| Formula | Symmetry | Functional | Result |
|---|---|---|---|
| NaLiMnO$_{3}$ | C2/m | r2SCAN+U | number of electrons in occupied 3d states per Mn atom 4.8; mean energy of the filled manganese 3d states measured from the valence band edge -3.56 eV; number of electrons in occupied 2p states per O atom 5.1; mean energy of the filled oxygen 2p states measured from the valence band edge -2.26 eV |
| Ba$_{3}$Fe$_{2}$RhO$_{9}$ | P$\bar{3}$m1 | r2SCAN+U | number of electrons in occupied 5p states per Ba atom 5.9; mean energy of the filled barium 5p states measured from the valence band edge -10.17 eV; number of electrons in occupied 3d states per Fe atom 5.7; mean energy of the filled iron 3d states measured from the valence band edge -5.17 eV; number of electrons in occupied 4d states per Rh atom 6.6; mean energy of the filled rhodium 4d states measured from the valence band edge -4.56 eV |
| Pd8Cu2Al | C2/m | r²SCAN | number of electrons in occupied 4d states per Pd atom 9.4; centre of gravity of the occupied Pd 4d states with respect to the Fermi energy -2.66 eV; number of electrons in occupied 3d states per Cu atom 9.8; centre of gravity of the occupied Cu 3d states with respect to the Fermi energy -2.05 eV; number of electrons in occupied 3p states per Al atom 1.9; centre of gravity of the occupied Al 3p states with respect to the Fermi energy -3.91 eV |
| TaNbW$_{4}$Mo$_{2}$ | P$\bar{4}$m2 | r²SCAN | number of electrons in occupied 5d states per Ta atom 4.0; centre of gravity of the occupied Ta 5d states with respect to the Fermi energy -2.49 eV; number of electrons in occupied 4d states per Nb atom 4.2; centre of gravity of the occupied Nb 4d states with respect to the Fermi energy -2.47 eV; number of electrons in occupied 5d states per W atom 4.9; centre of gravity of the occupied W 5d states with respect to the Fermi energy -2.59 eV |
| Ba8RhCuAu2 | P2/m | r²SCAN | number of electrons in occupied 5d states per Au atom 9.8; centre of gravity of the occupied Au 5d states with respect to the Fermi energy -4.89 eV |
| GdNiGe | Pnma | r²SCAN | number of electrons in occupied 4s states per Ge atom 1.4; centre of gravity of the occupied Ge 4s states with respect to the Fermi energy -8.81 eV; number of electrons in occupied 4p states per Ge atom 3.1; centre of gravity of the occupied Ge 4p states with respect to the Fermi energy -2.68 eV |
| Ti2MnCoPt2Ga2 | P-4m2 | r²SCAN | number of electrons in occupied 5d states per Pt atom 8.9; centre of gravity of the occupied Pt 5d states with respect to the Fermi energy -4.69 eV; number of electrons in occupied 4s states per Ga atom 1.2; centre of gravity of the occupied Ga 4s states with respect to the Fermi energy -7.95 eV; number of electrons in occupied 4p states per Ga atom 2.8; centre of gravity of the occupied Ga 4p states with respect to the Fermi energy -4.09 eV |
| RbNiNpS$_{3}$ | P2$_{1}$/m | r2SCAN+rVV10 | number of electrons in occupied 4p states per Rb atom 6.0; centre of gravity of the occupied Rb 4p states with respect to the Fermi energy -11.38 eV; number of electrons in occupied 3d states per Ni atom 8.7; centre of gravity of the occupied Ni 3d states with respect to the Fermi energy -2.19 eV; number of electrons in occupied 6d states per Np atom 2.3; number of electrons in occupied 5f states per Np atom 4.0 |
| InTaF$_{6}$ | R$\bar{3}$m | r²SCAN | number of electrons in occupied 2p states per F atom 5.5; mean energy of the filled fluorine 2p states measured from the valence band edge -4.17 eV |
| C$_{10}$H$_{10}$BrO$_{5}$P | P$\bar{1}$ | r2SCAN+rVV10 | number of electrons in occupied 2p states per O atom 4.8; mean energy of the filled oxygen 2p states measured from the valence band edge -4.42 eV; number of electrons in occupied 4p states per Br atom 5.0; mean energy of the filled bromine 4p states measured from the valence band edge -2.27 eV |
| NaEuGeO$_{4}$ | Pnma | r²SCAN | number of electrons in occupied 5d states per Eu atom 1.1; mean energy of the filled europium 5d states measured from the valence band edge -2.86 eV; number of electrons in occupied 4f states per Eu atom 6.2; mean energy of the filled europium 4f states measured from the valence band edge -0.95 eV; number of electrons in occupied 4s states per Ge atom 0.6; mean energy of the filled germanium 4s states measured from the valence band edge -6.69 eV |
| GdYb$_{2}$VO$_{6}$ | C2/m | r2SCAN+U | number of electrons in occupied 5d states per Gd atom 1.3; centre of gravity of the occupied Gd 5d states with respect to the Fermi energy -5.01 eV; number of electrons in occupied 4f states per Gd atom 7.1; centre of gravity of the occupied Gd 4f states with respect to the Fermi energy -4.10 eV; number of electrons in occupied 5d states per Yb atom 1.0; centre of gravity of the occupied Yb 5d states with respect to the Fermi energy -4.87 eV |
| Ba$_{3}$Ga$_{2}$ | P6$_{3}$/m | r²SCAN | number of electrons in occupied 5p states per Ba atom 6.0; centre of gravity of the occupied Ba 5p states with respect to the Fermi energy -14.36 eV; number of electrons in occupied 4s states per Ga atom 1.5; centre of gravity of the occupied Ga 4s states with respect to the Fermi energy -5.65 eV; number of electrons in occupied 4p states per Ga atom 3.1; centre of gravity of the occupied Ga 4p states with respect to the Fermi energy -1.13 eV |
| Li2AgPaCl8 | P-1 | r2SCAN+rVV10 | number of electrons in occupied 4d states per Ag atom 9.9; mean energy of the filled silver 4d states measured from the valence band edge -1.78 eV; number of electrons in occupied 6d states per Pa atom 2.5; number of electrons in occupied 5f states per Pa atom 1.6; mean energy of the filled protactinium 5f states measured from the valence band edge -2.81 eV; number of electrons in occupied 3p states per Cl atom 5.4 |
| Mg$_{6}$PtAg$_{5}$ | Cmmm | r²SCAN | number of electrons in occupied 5d states per Pt atom 9.5; centre of gravity of the occupied Pt 5d states with respect to the Fermi energy -3.16 eV; number of electrons in occupied 4d states per Ag atom 9.9; centre of gravity of the occupied Ag 4d states with respect to the Fermi energy -5.40 eV |
| calcite-type GaBO3 | R-3c | r²SCAN | number of electrons in occupied 4s states per Ga atom 0.5; mean energy of the filled gallium 4s states measured from the valence band edge -6.40 eV; number of electrons in occupied 4p states per Ga atom 0.8; mean energy of the filled gallium 4p states measured from the valence band edge -4.30 eV; number of electrons in occupied 2p states per B atom 1.0; mean energy of the filled boron 2p states measured from the valence band edge -4.53 eV |
| Sn3Se4 | C2/m | r2SCAN+rVV10 | number of electrons in occupied 5s states per Sn atom 1.7; centre of gravity of the occupied Sn 5s states with respect to the Fermi energy -6.42 eV; number of electrons in occupied 5p states per Sn atom 1.9; number of electrons in occupied 4p states per Se atom 4.4; centre of gravity of the occupied Se 4p states with respect to the Fermi energy -3.14 eV |
| Ca5P3F | P63/mcm | r²SCAN | number of electrons in occupied 3p states per P atom 5.0; mean energy of the filled phosphorus 3p states measured from the valence band edge -2.37 eV; number of electrons in occupied 2p states per F atom 5.8; mean energy of the filled fluorine 2p states measured from the valence band edge -7.33 eV |
| Yb$_{2}$Zr$_{4}$O$_{11}$ | Cm | r²SCAN | number of electrons in occupied 2p states per O atom 4.9; mean energy of the filled oxygen 2p states measured from the valence band edge -2.49 eV |
| Ra$_{2}$Cu$_{2}$ThSe$_{5}$ | C2/m | r2SCAN+rVV10 | number of electrons in occupied 3d states per Cu atom 9.8; mean energy of the filled copper 3d states measured from the valence band edge -1.90 eV; number of electrons in occupied 6d states per Th atom 2.4; number of electrons in occupied 5f states per Th atom 0.6; mean energy of the filled thorium 5f states measured from the valence band edge -1.85 eV; number of electrons in occupied 4p states per Se atom 5.0 |
| Sc$_{4}$Rh$_{2}$PdZn | R$\bar{3}$m | r²SCAN | number of electrons in occupied 3d states per Sc atom 1.8; centre of gravity of the occupied Sc 3d states with respect to the Fermi energy -2.32 eV; number of electrons in occupied 4d states per Rh atom 8.5; centre of gravity of the occupied Rh 4d states with respect to the Fermi energy -2.73 eV; number of electrons in occupied 4d states per Pd atom 9.3; centre of gravity of the occupied Pd 4d states with respect to the Fermi energy -3.92 eV |
| MgNi$_{6}$Zn$_{6}$ | Immm | r²SCAN | number of electrons in occupied 3d states per Ni atom 9.0; centre of gravity of the occupied Ni 3d states with respect to the Fermi energy -1.70 eV; number of electrons in occupied 3d states per Zn atom 10; centre of gravity of the occupied Zn 3d states with respect to the Fermi energy -7.33 eV |
| Mn3(P2O7)2 | P-1 | r2SCAN+U | number of electrons in occupied 3d states per Mn atom 5.0; mean energy of the filled manganese 3d states measured from the valence band edge -3.45 eV; number of electrons in occupied 3p states per P atom 1.1; mean energy of the filled phosphorus 3p states measured from the valence band edge -6.39 eV; number of electrons in occupied 2p states per O atom 5.0; mean energy of the filled oxygen 2p states measured from the valence band edge -4.03 eV |
| Sc$_{4}$NiRh$_{2}$Au | R$\bar{3}$m | r²SCAN | number of electrons in occupied 5d states per Au atom 9.5; centre of gravity of the occupied Au 5d states with respect to the Fermi energy -5.64 eV |